Simulation summary

DFT-r2SCAN run on Ag2SiS3 (Cc), at the lattice parameters of Ag2GeS3 finished: average nearest-neighbor distance ⟨d_NN⟩ = 2.262 Å, mean distance between the silicon site and the 4 closest atoms = 2.173 Å
DFT-r2SCAN run on B2NP (I-42d), +2% uniaxial strain along [100], other dimensions held finished: average nearest-neighbor distance ⟨d_NN⟩ = 1.724 Å, shortest bond length from B to its first coordination sphere = 1.650 Å, distance from B to its farthest first-shell neighbor = 1.660 Å
DFT-PBEsol run on Sb4Se3Te3 (Immm), (010) face, 12.1 Å thick layer finished: average nearest-neighbor distance ⟨d_NN⟩ = 2.838 Å, film thickness t from the outermost nuclear positions = 9.897 Å, shortest interatomic distance = 2.731 Å
DFT-r2SCAN run on Y5Ti3N8 (R-3m), at the lattice parameters of Y5Zr3N8 finished: average nearest-neighbor distance ⟨d_NN⟩ = 2.331 Å, mean distance between the titanium site and the 6 closest atoms = 2.285 Å
DFT-r2SCAN run on Y5ScGa2O2 (Amm2), shear strain of +1.5% between the [010] and [100] directions finished: average nearest-neighbor distance ⟨d_NN⟩ = 2.490 Å, shortest bond length from Y to its first coordination sphere = 2.424 Å, distance from Y to its farthest first-shell neighbor = 2.487 Å
DFT-HSE06 run on In2Al3As5 (Cm), (010) face, 8.3 Å thick layer finished: average nearest-neighbor distance ⟨d_NN⟩ = 2.477 Å, film thickness t from the outermost nuclear positions = 6.907 Å, shortest interatomic distance = 2.420 Å
DFT-r2SCAN run on Ga7P3As2Sb2 (R3m), shear strain of +3.6% between the [11-20] and [0001] directions finished: average nearest-neighbor distance ⟨d_NN⟩ = 2.430 Å, shortest bond length from As to its first coordination sphere = 2.454 Å, distance from As to its farthest first-shell neighbor = 2.479 Å
DFT-r2SCAN run on NbRuRhCu (Pmmm), at the lattice parameters of NbRuNiCu finished: average nearest-neighbor distance ⟨d_NN⟩ = 2.576 Å, mean distance between the rhodium site and the 12 closest atoms = 2.659 Å